| Formula | Symmetry | System | Method | Remark | Result |
|---|---|---|---|---|---|
| CaZnSn | P6$_{3}$/mmc, no. 194 | hole carriers | r2SCAN + spin-orbit coupling | The undoped crystal's own electrons and holes change the coefficient by 10 μV/K or more up to 10²⁰ per cm³ at 300 K, up to 10²⁰ at 600 K and up to 10²⁰ at 900 K, and the second set's often at heavier doping and lower temperature too. Those values, of which some even have their sign reversed, hang on the overlap, and on giving electrons and holes the same relaxation time. r2SCAN can close a real gap. HSE06 gives these bands no gap | maximum power factor divided by relaxation time at 300 K 5.1 ×10¹⁰ W/(m K² s); maximum power factor divided by relaxation time at 600 K 15 ×10¹⁰ W/(m K² s); maximum power factor divided by relaxation time at 900 K 26 ×10¹⁰ W/(m K² s) |
| K4BeP2 | R-3m | electrons | r2SCAN + spin-orbit coupling | - | maximum power factor divided by relaxation time at 900 K with a Seebeck coefficient magnitude of at least 100 μV/K 12 ×10¹⁰ W/(m K² s) |